Computed values

Q: What does r²SCAN with HSE06 band edges give for N on Al's site in Al3O3N [R-3m] (site 6c at 0 0 0.37) (remark: further charges may be stable)?
A: The number of unpaired electrons in the 0 charge state is 0.00, the number of unpaired electrons in the -1 charge state is 1, the number of unpaired electrons in the -2 charge state is 2, the number of unpaired electrons in the -3 charge state is 1 and the number of unpaired electrons in the -4 charge state is 0.00.

Q: What does r²SCAN with HSE06 band edges give for substitutional F on the O site (FO) in thoreaulite (SnTa2O6) (frac. coords [0.07, 0.08, 0.59], Wyckoff symbol 8f) (remark: further charges may be stable)?
A: The number of unpaired electrons in the +1 charge state is 0.00 and the number of unpaired electrons in the 0 charge state is 1.

Task: estimate the r²SCAN with HSE06 band edges result for a vacancy on the Ti sublattice (VTi) in Ti2Pt2SnSi [#6] (crystallographic site 1b, atomic coordinates (0.63, 0.5, 0.88)).
Answer: number of unpaired electrons in the +2 charge state 0.00, number of unpaired electrons in the +1 charge state 1, number of unpaired electrons in the -2 charge state 2, number of unpaired electrons in the -3 charge state 1 and number of unpaired electrons in the -4 charge state 0.00

Task: estimate the r²SCAN with HSE06 band edges result for Mn on Zn's site in ZnAlAsS [R3m].
Answer: number of unpaired electrons in the 0 charge state 5

Task: estimate the r²SCAN with HSE06 band edges result for substitutional Al on the Ge site (AlGe) in BaGeOF4 [#57] (remark: further charges may be stable).
Answer: number of unpaired electrons in the 0 charge state 1 and number of unpaired electrons in the -1 charge state 0.00

Task: estimate the r²SCAN with HSE06 band edges result for a vacancy on the K sublattice (v_K) in K3VO3S [#11] (Wyckoff 2e, x = 0.72, y = 0.25, z = 0.22) (remark: further charges may be stable).
Answer: number of unpaired electrons in the 0 charge state 1 and number of unpaired electrons in the -1 charge state 0.00

Task: estimate the r²SCAN+rVV10 with HSE06 band edges result for antisite Se on the Bi sublattice (SeBi) in kawazulite (Bi2Te2Se).
Answer: number of unpaired electrons in the +1 charge state 0.00, number of unpaired electrons in the 0 charge state 1 and number of unpaired electrons in the -1 charge state 0.00

Q: What does r²SCAN with HSE06 band edges give for interstitial N in YAl7N8 [Cm]?
A: The number of unpaired electrons in the +3 charge state is 0.00, the number of unpaired electrons in the +2 charge state is 1, the number of unpaired electrons in the +1 charge state is 0.00, the number of unpaired electrons in the 0 charge state is 1, the number of unpaired electrons in the -1 charge state is 0.00 and the number of unpaired electrons in the -3 charge state is 0.00.

Task: estimate the r²SCAN with HSE06 band edges result for an O self-interstitial (O_i) in Y3AlO6 [#36].
Answer: number of unpaired electrons in the +2 charge state 0.00, number of unpaired electrons in the +1 charge state 1, number of unpaired electrons in the 0 charge state 0.00 and number of unpaired electrons in the -2 charge state 0.00

Q: What does r²SCAN with HSE06 band edges give for substitutional La on the Ba site (LaBa) in BaSnSi3O9 [#188] (remark: further charges may be stable)?
A: The number of unpaired electrons in the +1 charge state is 0.00 and the number of unpaired electrons in the 0 charge state is 1.

Q: What does r²SCAN with HSE06 band edges give for an O self-interstitial (O_i) in Au3ScO6 [#2] (remark: further charges may be stable)?
A: The number of unpaired electrons in the 0 charge state is 0.00 and the number of unpaired electrons in the -1 charge state is 1.

Q: What does r²SCAN with HSE06 band edges give for a Hf self-interstitial (Hf_i) in Hf2N2Se [#194] (remark: further charges may be stable)?
A: The number of unpaired electrons in the +4 charge state is 0.00 and the number of unpaired electrons in the +3 charge state is 1.

Q: What does r²SCAN with HSE06 band edges give for a vacancy on the Zn sublattice (VZn) in Zn4BeS5 [#119] (Wyckoff 4e, x = 0, y = 0, z = 0.2) (remark: further charges may be stable)?
A: The number of unpaired electrons in the +3 charge state is 1, the number of unpaired electrons in the +2 charge state is 0.00, the number of unpaired electrons in the -1 charge state is 1 and the number of unpaired electrons in the -2 charge state is 0.00.

Task: estimate the r²SCAN with HSE06 band edges result for a Nb self-interstitial (Nb_i) in sulvanite copper niobium sulfide [#215].
Answer: number of unpaired electrons in the +3 charge state 0.00, number of unpaired electrons in the +2 charge state 1, number of unpaired electrons in the +1 charge state 2, number of unpaired electrons in the 0 charge state 1 and number of unpaired electrons in the -1 charge state 2

Q: What does r²SCAN with HSE06 band edges give for substitutional Se on the As site (SeAs) in löllingite (iron diarsenide)?
A: The number of unpaired electrons in the +1 charge state is 0.00 and the number of unpaired electrons in the 0 charge state is 1.

Q: What does r²SCAN with HSE06 band edges give for substitutional Si on the B site (SiB) in cesium tetrafluoroborate [#62]?
A: The number of unpaired electrons in the +1 charge state is 0.00, the number of unpaired electrons in the 0 charge state is 1 and the number of unpaired electrons in the -1 charge state is 0.00.